RuMnMg2N4 [Imma, #74]
functional: r2SCAN
calculated density: 5.70 g/cm3
decomposition energy ΔE_d (compound minus competing phases): 74 meV atom⁻¹
cohesive energy E_c: 4.56 eV/atom
DOS at the Fermi level: 0.22 per eV per atom

Mn6SiO8 [I-4, #82]
functional: r2SCAN+U
calculated density: 4.12 g/cm3
decomposition energy ΔE_d (compound minus competing phases): 180 meV atom⁻¹

amorphous Si71Al24Mg5 oxide
functional: r2SCAN+rVV10
remark: a learned potential made the glass
mass density (ρ): 2.431 g/cm3
Young's modulus: 75.695 GPa
mean coordination of the cations: 4.090
average bond length d_avg: 1.687 Å
formation energy per atom (E_form): -2.991 eV/atom

a-Te45Ge33Se22
functional: r2SCAN+rVV10
remark: a learned potential made the glass
mass density (ρ): 5.10 g/cm3

Li2IrGa [F-43m]
functional: r2SCAN
calculated density: 8.74 g/cm3
decomposition energy ΔE_d (compound minus competing phases): -8 meV atom⁻¹
cohesive energy E_c: 3.73 eV/atom
DOS at the Fermi level: 0.27 per eV per atom

SnIr2Tb2 [C2/c, #15]
functional: r2SCAN
calculated density: 12.64 g/cm3
decomposition energy ΔE_d (compound minus competing phases): -12 meV atom⁻¹
DOS at the Fermi level: 0.65 per eV per atom

Ba2Pd3O8 [R-3m]
functional: r2SCAN
calculated density: 6.05 g/cm3
decomposition energy ΔE_d (compound minus competing phases): 97 meV atom⁻¹
cohesive energy E_c: 4.30 eV/atom

Ti2MnO6 [Pbcn, #60]
functional: r2SCAN+U
calculated density: 4.61 g/cm3
decomposition energy ΔE_d (compound minus competing phases): 22 meV atom⁻¹